At the PBEsol level, LiYPdSi [F-43m] shows a formation energy of -0.7 eV per atom. At the r2SCAN+U level, SrCaCoF7 [Pnma] (at 300 K) shows a lattice thermal conductivity within one 100 nm grain (a) of 1.1 W/(m K), a lattice thermal conductivity within one 100 nm grain (b) of 1.0 W/(m K) and a lattice thermal conductivity within one 100 nm grain (c) of 1.3 W/(m K). According to MGGAC, Pb2Hf2ZrO8 [C2/m] (at 20 GPa) has an onset of strong absorption (10 per μm) of 3.984 eV, a reflectance at 589 nm of 15.32 %, a refractive index at 589 nm of 2.287, an extinction coefficient at 589 nm of 0.000, a refractive index at 193 nm of 2.711 and an extinction coefficient at 193 nm of 0.849. At the r2SCAN level, O interstitial migration in GaN (gallium mononitride) (q=0) (remark: this method missed its lab check) shows a migration barrier (within the (0 0 1) plane) of 1.80 eV. According to r2SCAN + SOC, holes in MgZnSi2As4 [I-4] has a Seebeck coefficient at 300 K (doping 1e+18 per cm³) of 398 μV/K, a Seebeck coefficient at 300 K (doping 1e+19 per cm³) of 226 μV/K, a Seebeck coefficient at 300 K (doping 1e+20 per cm³) of 122 μV/K and a Seebeck coefficient at 300 K (doping 1e+21 per cm³) of 51 μV/K. According to r2SCAN, Gd4Hf3O12 [P-1] has a rms displacement at 298 K (Gd, a) of 0.065 Å, a rms displacement at 298 K (Gd, b) of 0.059 Å, a rms displacement at 298 K (Gd, c) of 0.063 Å, a rms displacement at 298 K (Hf, a) of 0.056 Å, a rms displacement at 298 K (Hf, b) of 0.056 Å and a rms displacement at 298 K (Hf, c) of 0.063 Å. At the r2SCAN level, Al5C3N [P63mc] shows a highest phonon frequency of 908 cm-1, a highest longitudinal phonon frequency at gamma of 898 cm-1, a mean phonon frequency of 484 cm-1, a Debye temperature of the mean phonon frequency of 929 K, a widest phonon gap of 30 cm-1 and a zero point energy of 90.1 meV/atom. At the r2SCAN level, Sc2HfZr2 [Cmcm] shows a states at Fermi level with spin-orbit coupling of 1.42 per eV per atom and a cohesive energy with spin-orbit coupling of 4.97 eV/atom. According to a learned potential, a-Ge37Se63 has a density of 4.204 g/cm³, a number density of 33.039 atoms/nm³ and a mean coordination of 2.739. According to r2SCAN+rVV10 with HSE06 band edges, a NiS (02-21)/SiGe (110) stack (remark: this method failed a lab check: a barrier's change between two metals on one substrate) has an electron barrier of 0.854 eV and a hole barrier of 0.154 eV. At the r2SCAN+D3(BJ)-ATM level, Hf3NbCN3 [Amm2] shows a density of states within about 0.2 eV of the Fermi level of 0.302 states/eV per atom. According to r2SCAN, Y4Zr5W2C8 [C2/m] has a formation energy of -0.6 eV per atom. At the r2SCAN level, Ba2Zn4AlSi3 [P-4m2] shows a plasma frequency of 3.70 eV, a rms Fermi velocity of 6.86 ×10⁵ m/s, a resistivity times mean free path of 28.6 ×10⁻¹⁶ Ω m², a lowest plasma frequency of 1.30 eV, a highest plasma frequency of 4.44 eV and a resistivity times mean free path along best axis of 20.6 ×10⁻¹⁶ Ω m². According to r2SCAN shifted to the HSE06 gap, AgVF6 [R-3m] has a refractive index at long wavelengths of 1.91, an electronic permittivity of 3.65, a refractive index at 589 nm of 2.04, a birefringence at long wavelengths of 0.018, a birefringence at 589 nm of 0.024 and a Abbe number of 6.8. According to r2SCAN+rVV10, monolayer α-In2Se3 (octahedral In down) on NbC(100) (remark: the sheet didn't stay whole) has a unrelaxed work of separation of 0.968 J/m², a spacing of 2.86 Å, a work function of the contact of 3.68 eV and a change of vacuum level on adding the sheet of 0.153 eV. According to N12, a substitutional Zn impurity at the Pd site (Zn_{Pd}) (site 1 of 5) in MgHf3Pd12 [P4/mmm] (1 in 24) (remark: doubtful) has a density of states within about 0.4 eV of the Fermi level of 0.129 states/eV per atom. According to r2SCAN+U, LiSrNiF6 [P-31c] has a largest spin moment within a sphere of 2.24 μB. At the HSE06 level, C30H34 [P-1] shows a computed least direct gap of 1.45 eV and a computed band gap with spin-orbit coupling of 1.45 eV. At the r2SCAN+rVV10 level, the Mo3B2 (100)/La2BiO2 (103) interface shows a work of separation of 1.98 J/m², a shortest distance across of 2.04 Å and a contact potential of 0.961 eV. At the r2SCAN+rVV10 level, a neutral Te vacancy in Sr2YGaTe5 [Cmc21] (site 4a at 0 0.5 0.92, Te-rich) shows a unrelaxed formation energy of 2.70 eV and a change of net moment of 0.0 μB. According to HSE06, a substitutional Lu impurity at the Hf site neighboring a substitutional In impurity at the Hf site (Lu_{Hf}–In_{Hf}) in monoclinic hafnium dioxide [P21/c] (remark: shallow levels aren't counted) has a lowest stable charge of -2 e. At the LDA level, a neutral Au-on-S antisite defect (Au_{S}) (3-fold site) in V2AuS4 [Imm2] (35-atom cell, from the pure elements) (remark: doubtful: it includes the strain energy of another functional's geometry) shows a formation energy of 2.8 eV. At the r2SCAN+U level, CaFeGaO4 [Cmcm] (at 600 K) shows a cubic forces at classical thermal displacements percent of harmonic of 25, a four phonon percent of heat carrying phonons scattering of 11 and a tunnelling percent of conductivity of 7. According to r2SCAN+rVV10, MgAl2Se2S2 [R-3m] has a computed least direct gap slope with log volume of -3.17 eV and a hydrostatic bulk modulus of 34.4 GPa. At the r2SCAN+rVV10 level, CsNbBr3Cl3 [R3m] shows a volume of 35 Å³ per atom. According to r2SCAN + SOC, Ca2NbN3 [C2/c] has a undoped conductivity over relaxation time (900 K) of 0.00092 ×10¹⁸ per Ω m s. At the r2SCAN level, a neutral Se vacancy (V_{Se}) in Y6Ge3SeS2 [C2/m] (Se-rich) shows a unrelaxed formation energy of 4.91 eV. At the r2SCAN level, Sc2Rh2Au [P4/mbm] shows a shear modulus of 28.6 GPa, a Young's modulus of 80.1 GPa, a Poisson ratio of 0.40, a density of 9.42 g/cm³, a hydrostatic bulk modulus of 130 GPa and a universal anisotropy index of 1.4. According to r2SCAN+rVV10, Li2BeF4 (dilithium tetrafluoroberyllate) [Fd-3m] has a formation energy of -3.4 eV per atom. Experiment gives Li2BeF4 (R-3) a formation enthalpy of -544.25 kcal/mol (298 K). According to PBEsol, a substitutional Pd impurity at the Ni site (Pd_{Ni}) in Rb2Co2NiS4 [Fmmm] (1 in 4) has a computed gap between filled and empty levels of 0.145 eV. According to r2SCAN, MoCr2 [Cmcm] has a mean Bader basin volume (Mo) of 16.6 Å³ and a mean Bader basin volume (Cr) of 12.1 Å³. At the PBEsol level, Nb2VMo [Fm-3m] shows a lowest optical phonon at the zone centre (negative if imaginary) of 212.0 cm⁻¹.